With rigid-ion Morse (force field), we obtain for orthorhombic silica (Pna21) (remark: doubtful) a conventional cell volume (Z = 4) of 181.6 Å³.
With DFT-LDA, we obtain for In3Al2PAs4 (R3m) a volume of the unit cell (hexagonal axes) of 742.1 Å³, a number of atoms in the cell of 30 and a volume per atom of 24.74 Å³.